Simulation summary

crystal, space group, method, result
Na2Zn(SeO4)2·2H2O, P-1, r2SCAN, electron Frohlich coupling 3.04; electron polaron binding 159 meV; electron polaron mass 0.95 m_e; hole Frohlich coupling 7.47; mean longitudinal polar phonon 50 meV
Bi4Te3Se3, R3m, r2SCAN+rVV10 and r2SCAN, electron Frohlich coupling 0.388; electron polaron binding 6.4 meV; electron polaron mass 0.17 m_e; hole Frohlich coupling 0.500; hole polaron binding 8.3 meV; hole polaron mass 0.29 m_e
Sr6ScAl(BO3)6, R-3, r2SCAN, electron Frohlich coupling 17.0; hole Frohlich coupling 13.8; mean longitudinal polar phonon 60 meV
NaHf2(AsO4)3, R-3c, r2SCAN, electron Frohlich coupling 2.61; electron polaron binding 174 meV; electron polaron mass 0.94 m_e; hole Frohlich coupling 5.56; mean longitudinal polar phonon 64 meV
Ca2TiO4, I4/mmm, r2SCAN, electron Frohlich coupling 2.92; electron polaron binding 206 meV; hole Frohlich coupling 3.97; hole polaron binding 294 meV; mean longitudinal polar phonon 69 meV
Na2Pd3O4, Immm, r2SCAN, electron Frohlich coupling 1.46; electron polaron binding 64 meV; electron polaron mass 2.8 m_e; mean longitudinal polar phonon 44 meV
BaAgBiSe3, P21/m, r2SCAN+rVV10 and r2SCAN, electron Frohlich coupling 1.48; electron polaron binding 29 meV; hole Frohlich coupling 3.05; hole polaron binding 62 meV; mean longitudinal polar phonon 19 meV
Mg2InPN4, Pmn21, r2SCAN, electron Frohlich coupling 0.742; electron polaron binding 64 meV; electron polaron mass 0.34 m_e; mean longitudinal polar phonon 85 meV
LaCu3Co4O12, Im-3, r2SCAN+U, electron Frohlich coupling 0.695; electron polaron binding 37 meV; electron polaron mass 2.0 m_e; mean longitudinal polar phonon 53 meV
MgGeTeO6, P-31c, r2SCAN, electron Frohlich coupling 1.58; electron polaron binding 123 meV; electron polaron mass 0.52 m_e; mean longitudinal polar phonon 77 meV
CdZnS2, Cm, r2SCAN, electron Frohlich coupling 0.557; electron polaron binding 22 meV; electron polaron mass 0.19 m_e; hole Frohlich coupling 1.11; hole polaron binding 43 meV; mean longitudinal polar phonon 38 meV
cobaltite (CoAsS), -, r2SCAN, electron Frohlich coupling 0.313; electron polaron binding 12 meV; electron polaron mass 3.1 m_e; mean longitudinal polar phonon 39 meV